Simulation summary

We ran revPBE+D3 on olivine-type LiMgPO4 and found that its unit-cell volume is 278.3 Å³, its number of atoms in the cell is 28 and its volume per atom is 9.940 Å³. We ran r²SCAN+rVV10 on VRuF6 (R-3) and found that its unit-cell volume (hexagonal axes) is 284.0 Å³ and its number of atoms in the cell is 24. When Si3O4N2H2 (I-42d, tetragonal) is calculated with r²SCAN+rVV10, the unit-cell volume (Z = 4) is 513.9 Å³. When Ta2Ru2IrCo3 (C2/m, monoclinic) is calculated with r²SCAN+SOC, the unit-cell volume is 213.2 Å³ and the number of atoms in the cell is 16. When NaLiAg2HfS4 (P-42m, tetragonal) is calculated with PBEsol, the unit-cell volume is 216.1 Å³, the number of atoms in the cell is 9 and the volume per atom is 24.01 Å³. We ran r2SCAN on TaNb4VN6 (Amm2) and found that its unit-cell volume is 248.1 Å³, its number of atoms in the cell is 24 and its volume per atom is 10.34 Å³. When ordered MnBr0.5Cl2.5 (Amm2, orthorhombic) is calculated with r²SCAN+U+rVV10, the unit-cell volume (16 atoms) is 387.4 Å³. When PdIn (Pm-3m) is calculated with revTPSS, the unit-cell volume (2 atoms) is 34.04 Å³ and the volume per atom is 17.02 Å³. We ran PET-OMAD-S+D3(BJ) (machine-learned potential) on GeSi3O8 (P312, trigonal) and found that its unit-cell volume is 380.4 Å³ and its number of formula units Z is 2. We ran rev-vdW-DF2 on W2Sn3S5Se5 (P3m1, trigonal) and found that its unit-cell volume is 337.6 Å³ and its number of formula units Z is 1. We ran r2SCAN on NiSn (C2/m, monoclinic) and found that its unit-cell volume is 261.9 Å³ and its number of formula units Z is 8. When ScNbSi (P4/nmm, tetragonal) is calculated with PET-OMAD-S (machine-learned potential), the unit-cell volume (6 atoms) is 108.8 Å³. We ran PBE on Zr2CN (R-3m) and found that its unit-cell volume (hexagonal axes) is 151.5 Å³, its number of formula units Z is 3 and its volume per atom is 12.62 Å³. We ran revPBE+D3 on AlB2-type TaB2 and found that its unit-cell volume is 26.64 Å³ and its number of atoms in the cell is 3. We ran Stillinger-Weber (force field) on Zn5SeTe4 (Cm, monoclinic) and found that its unit-cell volume is 543.7 Å³ and its number of formula units Z is 2. We ran rigid-ion Morse (force field) on zincblende SrO and found that its unit-cell volume is 185.4 Å³ and its number of formula units Z is 4. We ran PBE on CsKBr2 (P4/mmm, tetragonal) and found that its unit-cell volume is 179.5 Å³ and its number of formula units Z is 1. When SrGe2Se3 (P-3m1, trigonal) is calculated with r²SCAN+rVV10, the unit-cell volume (6 atoms) is 149.3 Å³. When GaAl4As5 (I-4, tetragonal) is calculated with PBEsol, the unit-cell volume is 456.2 Å³, the number of formula units Z is 2 and the volume per atom is 22.81 Å³. We ran r2SCAN on LaIr2P (P6222, hexagonal) and found that its unit-cell volume (Z = 3) is 225.7 Å³ and its volume per atom is 18.81 Å³. When CuAl2-type Ta2Ni (I4/mcm, tetragonal) is calculated with rev-vdW-DF2, the unit-cell volume is 185.5 Å³ and the number of atoms in the cell is 12. When Mg2CdBN3 (P63/mmc, hexagonal) is calculated with optB86b-vdW, the unit-cell volume is 193.5 Å³, the number of formula units Z is 2 and the volume per atom is 13.82 Å³. When Sr2PtAuIn12 (I4/mmm, tetragonal) is calculated with PBEsol, the unit-cell volume (32 atoms) is 825.1 Å³. When 3R-AgRhO2 is calculated with r²SCAN+rVV10, the unit-cell volume (hexagonal axes) is 151.1 Å³ and the number of atoms in the cell is 12. When GdOF (R-3m, rhombohedral) is calculated with PBEsol, the unit-cell volume (hexagonal axes, 18 atoms) is 244.2 Å³ and the volume per atom is 13.57 Å³. We ran LDA on HfTiC2 (P-6m2) and found that its unit-cell volume is 43.09 Å³, its number of formula units Z is 1 and its volume per atom is 10.77 Å³. When Al2Te3 (Cm, monoclinic) is calculated with PBEsol, the unit-cell volume is 312.4 Å³, the number of formula units Z is 2 and the volume per atom is 31.24 Å³. When beta-InSe (P63/mmc, hexagonal) is calculated with PBE+D3(BJ), the unit-cell volume (Z = 4) is 233.9 Å³ and the volume per atom is 29.24 Å³. When Na2Se (P63/mmc) is calculated with SevenNet-0 (machine-learned potential), the unit-cell volume (Z = 2) is 140.7 Å³. When NbWC (P3m1, trigonal) is calculated with PBEsol, the unit-cell volume (3 atoms) is 39.02 Å³. We ran r2SCAN on CsCoFeO4 (P63, hexagonal) and found that its unit-cell volume is 252.7 Å³ and its number of atoms in the cell is 14. We ran r²SCAN+D3(BJ) on Se (Pm-3m, cubic) and found that its unit-cell volume is 21.87 Å³ and its number of atoms in the cell is 1.